CePt2Zn3 (space group P6/mmm) by PET-OMat-S (machine-learned potential) → volume of the unit cell (6 atoms) 108.1 Å³
Au5Sb3 (space group P4/mmm) by DFT (r2SCAN) → volume of the unit cell 177.0 Å³, number of formula units Z 1
ordered Rb0.5K0.5Fe2S3 (space group Amm2) by DFT (r2SCAN) → volume of the unit cell 567.4 Å³, number of atoms in the cell 24
L12 Ni3Pd (space group Pm-3m) by DFT-PBE → volume of the unit cell (Z = 1) 47.99 Å³
osarsite (AsOsS) by DFT (r2SCAN) → volume of the unit cell 197.0 Å³, number of atoms in the cell 12
K4CdP2 (space group R-3m) by r2SCAN+rVV10 → volume of the unit cell (hexagonal axes) 742.9 Å³, number of atoms in the cell 21
Fe5MnZr6 (space group Immm) by DFT (r2SCAN) → volume of the unit cell (24 atoms) 409.4 Å³, volume per atom 17.06 Å³
F6IRb (space group R-3m) by DFT (LDA) → volume of the unit cell (hexagonal axes) 392.2 Å³, number of formula units Z 3, volume per atom 16.34 Å³
ZrZn2 (space group P63/mmc) by optB86b-vdW → volume of the unit cell 101.2 Å³, number of formula units Z 2
SbSeBr (space group F-43m) by r2SCAN+rVV10 → volume of the unit cell 1499 Å³, number of atoms in the cell 48
rhombohedral germanium(II) telluride by DFT-PBE → volume of the unit cell (hexagonal axes) 168.6 Å³, number of atoms in the cell 6
AgIn2PSe2 (space group I-4m2) by DFT (r2SCAN) → volume of the unit cell 327.5 Å³, number of atoms in the cell 12